Calculated properties

Zn4SSe3 (Cc) by MACE-MPA-0+D3(BJ) (machine-learned potential) => cell volume V 702.5 Å³, number of formula units Z 4
Cd4Pt2InAl (P-6m2) by PET-OMAD-S (machine-learned potential) => conventional cell volume 152.0 Å³, number of formula units Z 1, volume per atom 19.00 Å³
CrVS4 (P-6m2) by PBE+D3(BJ) => unit cell volume (6 atoms) 95.26 Å³
AuTaS3 (Cmcm) by DFT (r2SCAN) => unit cell volume 371.9 Å³, number of atoms in the cell 20, volume per atom 18.60 Å³
zinc-blende AlP by PBEsol+D3(BJ) => conventional cell volume (8 atoms) 160.5 Å³
Lu3Ni2Tl4 (P-6) by DFT (r2SCAN) => conventional cell volume 191.2 Å³, number of atoms in the cell 9, volume per atom 21.24 Å³
La2RhO4 (I4/mmm) by DFT (r2SCAN) => unit cell volume (Z = 2) 202.3 Å³
La4Ir2F (Fd-3m) by DFT (r2SCAN) => cell volume V (Z = 8) 1620 Å³
NbVO4 (C2/m) by r2SCAN+U => cell volume (24 atoms) 307.2 Å³
ordered In0.8Al0.2P0.6As0.4 (R3m) by MACE-MPA-0 (machine-learned potential) => conventional cell volume (hexagonal axes, 30 atoms) 795.2 Å³, volume per atom 26.51 Å³
RuPoBr6 (P-31c) by r2SCAN+rVV10 => unit-cell volume 493.1 Å³, number of atoms in the cell 16
B2Al8P2SbAs7 (Pm) by MACE-MPA-0 (machine-learned potential) => cell volume V (20 atoms) 431.7 Å³